DFT results

compound  symmetry  system  theory  surface ionization energy [eV]
tetragonal Sr2ZnGe2O7 (101) surface  #113  O (out of GeO) termination above Sr, O, O, Ge (out of GeO) and O, from the bulk band edges  hybrid DFT (HSE06)  7.16